Computed values

monoclinic Sc2GeTe4 [C2/m, no. 12] was studied in r²SCAN+rVV10, where its elastic stiffness constant C11 equals 72.0 GPa, its elastic stiffness constant C12 equals 28.0 GPa, its elastic stiffness constant C13 equals 25.3 GPa, its elastic stiffness constant C22 equals 81.1 GPa, its elastic stiffness constant C23 equals 25.0 GPa and its elastic stiffness constant C33 equals 77.4 GPa.
Within r2SCAN meta-GGA, orthorhombic LaYRhCu [Amm2, no. 38] is found to have an elastic stiffness constant C11 of 92.4 GPa, an elastic stiffness constant C12 of 64.1 GPa, an elastic stiffness constant C13 of 68.9 GPa, an elastic stiffness constant C22 of 100 GPa, an elastic stiffness constant C23 of 52.9 GPa and an elastic stiffness constant C33 of 90.2 GPa.
Na3Cr2USe6 [C2/m] was studied in r2SCAN meta-GGA, where its average Bader volume of Na equals 9.5 Å^3, its average Bader volume of Cr equals 11.6 Å^3, its average Bader volume of U equals 20.9 Å^3 and its average Bader volume of Se equals 33.5 Å^3.
glassy Si0.57P0.27Ti0.16O2.135 was studied in r2SCAN meta-GGA (remark: a learned potential made the glass), where its static dielectric constant ε0 equals 4.915.
Within r²SCAN + SOC, holes in hexagonal LaHBr2 [P63/mmc, no. 194] is found to have a maximum power factor per unit relaxation time (PF/τ) at 600 K of 23 ×10¹⁰ W/(m K² s) and a maximum power factor per unit relaxation time (PF/τ) at 900 K of 25 ×10¹⁰ W/(m K² s).
trigonal ordered W0.5Mo0.5Te1.5Se0.5 [P3m1, no. 156] was studied in r²SCAN + SOC, where its SOC-induced conduction-band spin splitting equals 17 meV.
Within r2SCAN meta-GGA, monoclinic SrMg2Zn2 [C2/m, no. 12] is found to have an absolute value of the nuclear quadrupole coupling constant of magnesium of 6.66 MHz, a highest Mg NQR frequency of 1.99 MHz, an electric field gradient Vzz at Zn of 5.02 ×10²¹ V/m², an electric field gradient asymmetry η at the zinc nucleus of 0.18, an absolute value of the nuclear quadrupole coupling constant of zinc of 14.8 MHz and a highest Zn NQR frequency of 4.42 MHz.
Within PET-OMat-S (machine-learned potential), Ag3InSb2 [I4/mmm] (remark: without LO-TO splitting) is found to have a highest optical phonon frequency at Γ of 159 cm-1.
Mobile electrons in chalcopyrite MgSiAs2 was studied in PBEsol on HSE06 bands, where its total DOS mass md* at T = 300 K equals 0.34 m₀, its effective density of states (300 K) equals 0.50 ×10¹⁹ per cm³, its modelled thermoelectric power at 1 × 10¹⁸ carriers/cm³ and 300 K equals -310 μV/K, its PF_max (model, 300 K) equals 12 μW/(cm K²), its high-frequency dielectric constant ε∞ equals 8.80 and its total dielectric constant (electronic + ionic) equals 11.1.
tetragonal Sc2Sb [P4/nmm, no. 129] was studied in r2SCAN meta-GGA, where its E_f equals -0.91 eV/atom.
Within PET-MAD-S 1.6 (machine-learned potential), trigonal BeZn3S3Te [P3m1, no. 156] (remark: without LO-TO splitting) is found to have a highest optical phonon frequency at Γ of 594 cm-1.
Within r2SCAN meta-GGA, orthorhombic MgIn2Ga [Cmce, no. 64] is found to have an E_f of -0.07 eV/atom.
Within r2SCAN meta-GGA, tetragonal Ti2MoMn3 [P4/mmm, no. 123] is found to have an interband contribution to ε2 at 0.5 eV of 47, an interband contribution to ε2 at 0.75 eV of 33, an interband contribution to ε2 at 1 eV of 25, an interband contribution to ε2 at 1.25 eV of 30, an interband contribution to ε2 at 1.5 eV of 35 and an interband contribution to ε2 at 2 eV of 30.
orthorhombic Y5AlBi2 [Pnma, no. 62] was studied in r²SCAN+rVV10, where its E_f equals -0.73 eV/atom.
In the lab, GeP (C2/m) shows a formation enthalpy of -21 kJ/mol (298.15 K). monoclinic GeP [C2/m, no. 12] was studied in r²SCAN+rVV10, where its E_f equals -0.02 eV/atom.
orthorhombic Y2Ni3Si5 [Ibam, no. 72] was studied in r2SCAN meta-GGA, where its closest Ni–Si contact distance equals 2.27 Å and its closest Y–Si contact distance equals 2.85 Å.
Within r2SCAN meta-GGA, tetragonal AcIrBeN [P4/nmm, no. 129] is found to have a CIE L* of 78, an a* value of -4, a CIELAB yellow-blue coordinate b* of 13 and a CIELAB chroma C* of 14.
Within r2SCAN meta-GGA, monoclinic Y3RuSn3 [C2/m, no. 12] is found to have a ρλ product along the least favorable axis of 46.1 ×10⁻¹⁶ Ω m² and a spin polarization P of the electric current of 7 %.
Within HSEsol, Ti [P6/mmm] (+1.2% shear strain between [11-20] and [1-100]) is found to have a DOS near EF (about ±0.2 eV) of 0.483 states/eV per atom, an avg. Fermi velocity vF of 2.438 10⁵ m/s, a ΔE vs. the undeformed cell of 0.457 meV per atom and a σ_shear of 0.794 GPa.
Within r2SCAN meta-GGA, the (111) surface of Sc2Ni2Sn [P4/mbm] (no spin) is found to have an electron work function of 3.79 eV.
Within r2SCAN meta-GGA, hexagonal YScCTe [P63mc, no. 186] (on the lattice of YScCSe) is found to have an intrinsic resistivity at 300 K of 39.0 μΩ cm.
Within r²SCAN+U, triclinic Li6Co2OF11 [P1, no. 1] is found to have an electron DOS effective mass of 6.8 m₀, an effective density of states in the conduction band at 300 K of 4.4e+20 cm⁻³, a separation between the lowest conduction band and the next one of the same spin of 0.65 eV, an energy distance to the bottom of the conduction band of opposite spin of 0.53 eV, a hole effective mass mp* of 39 m₀ and a mh* (DOS) of 12 m₀.
Within HSE06 hybrid DFT, S vacancy in Ga2TeS2 [I41md] is found to have a (+2/0) transition level above the valence band of 0.56 eV, a (+2/0) transition level below the conduction band of 2.46 eV, a (0/-1) acceptor level above the valence band of 2.11 eV, a (0/-1) acceptor level below the conduction band of 0.90 eV, a (-1/-2) double acceptor level above the valence band of 2.19 eV and a (-1/-2) double acceptor level below the conduction band of 0.82 eV.
triclinic Ba5Sr4Ca3 [P-1, no. 2] was studied in r2SCAN meta-GGA, where its elastic stiffness constant C24 equals -0.4 GPa, its elastic stiffness constant C25 equals -0.2 GPa, its elastic stiffness constant C26 equals -1.2 GPa, its elastic stiffness constant C34 equals -1.0 GPa, its elastic stiffness constant C35 equals -0.5 GPa and its elastic stiffness constant C36 equals -2.5 GPa.